At the DFT-LDA level, Na2Sb2TeSe3 (Pm) shows a unit cell volume of 205.4 Å³, a number of formula units Z of 1 and a volume per atom of 25.67 Å³.